Calculated properties

r²SCAN+SOC gives SrGeF6 in Fm-3m a cell volume V of 595.0 Å³ and a number of atoms in the cell of 32.
r²SCAN predicts that AuIn2 in Fm-3m has a cell volume of 284.2 Å³ and a number of atoms in the cell of 12.
r²SCAN gives Sr4Pd2Ag5 in P2/m a unit cell volume (11 atoms) of 284.1 Å³.
SevenNet-0 (machine-learned potential) gives Cd2Br3I in P-6m2 a volume of the conventional unit cell (6 atoms) of 228.2 Å³ and a volume per atom of 38.04 Å³.
r²SCAN+rVV10 gives Ca2Co3Au in R-3m a unit cell volume (hexagonal axes) of 303.3 Å³ and a number of atoms in the cell of 18.
r²SCAN predicts that Zr2RhAu3 in P4/mmm has a unit cell volume (6 atoms) of 110.0 Å³ and a volume per atom of 18.34 Å³.
DFT-LDA gives Cs6O2ICl in P-6m2 a unit cell volume of 336.5 Å³, a number of atoms in the cell of 10 and a volume per atom of 33.65 Å³.
r²SCAN+rVV10 predicts that NF3 in I-43d has a unit cell volume (Z = 16) of 903.7 Å³ and a volume per atom of 14.12 Å³.
PET-MAD-S 1.6 (machine-learned potential) gives NaRhS2 in P-3m1 a conventional cell volume (4 atoms) of 70.99 Å³.
PET-OMAD-S (machine-learned potential) predicts that Pd10CdGaAs2 in Pmmm has a cell volume (14 atoms) of 216.6 Å³.
r²SCAN gives Cd4HgSe2Te3 in R3m a cell volume V (hexagonal axes) of 981.9 Å³ and a number of formula units Z of 3.
r²SCAN+rVV10 gives AgNO2 in Imm2 a unit-cell volume of 102.4 Å³ and a number of atoms in the cell of 8.
r²SCAN+rVV10 gives In31TcTe16S32 in P1 a unit-cell volume of 2470 Å³ and a number of atoms in the cell of 80.
PET-OMat-S (machine-learned potential) predicts that Pb4Ga2NbVO12 in I4/mmm has a volume of the unit cell of 505.5 Å³ and a number of formula units Z of 2.
rigid-ion Morse (force field) gives SnSiO4 in Pnc2 a unit cell volume of 126.2 Å³ and a number of formula units Z of 2.
PBE+U predicts that Eu2Co3Ge5 in Ibam has a cell volume (40 atoms) of 696.4 Å³.